Computed values

AlGa$_{3}$N$_{2}$SbP (Cm)
functional: PBEsol
unit cell volume: 267.2 Å³
number of formula units Z: 2

Sb$_{2}$Sn$_{2}$O$_{7}$ (Fd$\bar{3}$m)
functional: PBE
volume of the conventional unit cell (88 atoms): 1206 Å³

C$_{4}$N$_{5}$S$_{3}$ (P$\bar{1}$)
functional: r2SCAN+rVV10
unit cell volume: 655.7 Å³
number of atoms in the cell: 48

AgCu2Al4 (Fmm2)
functional: r2SCAN
volume of the conventional unit cell (28 atoms): 410.0 Å³
volume per atom: 14.64 Å³

Zr$_{6}$CSb (R$\bar{3}$)
functional: r2SCAN+SOC
cell volume V (hexagonal axes, 24 atoms): 504.2 Å³

FeZn (Pm-3m)
functional: SevenNet-0 (machine-learned potential)
volume of the unit cell: 24.71 Å³
number of atoms in the cell: 2
volume per atom: 12.36 Å³

Zr$_{2}$HfN$_{4}$ (Pnma)
functional: r2SCAN+rVV10
volume of the unit cell: 341.6 Å³
number of atoms in the cell: 28
volume per atom: 12.20 Å³

ScNi2 (Fd-3m)
functional: HSE06+D3
unit cell volume: 308.4 Å³
number of atoms in the cell: 24
volume per atom: 12.85 Å³